{"formula": "Ba2Si5N8", "sg": "Pmn21", "xc": "r²SCAN", "S_vib at 50 K [J/(mol K)]": 14, "S_vib at 100 K [J/(mol K)]": 50, "S_vib at 200 K [J/(mol K)]": 132, "S_vib at 298 K [J/(mol K)]": 212, "S_vib at 600 K [J/(mol K)]": 406, "S_vib at 1000 K [J/(mol K)]": 580}
{"formula": "Dy3S2Cl5", "sg": "Pnma", "xc": "r²SCAN", "S_vib at 50 K [J/(mol K)]": 44, "S_vib at 100 K [J/(mol K)]": 126, "S_vib at 200 K [J/(mol K)]": 259, "S_vib at 298 K [J/(mol K)]": 349, "S_vib at 600 K [J/(mol K)]": 518, "S_vib at 1000 K [J/(mol K)]": 644}